cubic Lu2Ni2O7 (space group Fd-3m) by PET-OMAD-S (machine-learned potential) → lowest optical phonon frequency at Γ (imaginary shown as negative) 93.45 cm-1
cubic CrFe4Pt (space group F-43m) by PET-OMat-S (machine-learned potential) → lowest optical phonon frequency at Γ (imaginary shown as negative) 122.2 cm-1